Computed values

Q: What does GGA-PBE give for wurtzite CdS in P63mc (-2.4% biaxial strain in the (0001) plane, other dimensions held) (remark: doubtful)?
A: The static dielectric constant κ is 9.3.
As measured, unstrained CdS (P63mc) has a static permittivity of 10.

Q: What does r2SCAN+rVV10 give for CsH in Pm$\bar{3}$m, #221?
A: The largest principal effective mass of holes is 0.54 m_0, the vertical energy spacing from the valence band edge to the next band below is 3.00 eV, the minimum energy separation to the next conduction band for states near the CBM is 0.00 eV, the minimum VB1–VB2 splitting over states near the VBM is 3.00 eV, the mean effective mass m* of the heavier charge carrier is 0.54 m_0 and the ⟨m*⟩(heavier carrier)/⟨m*⟩(lighter carrier) is 1.01.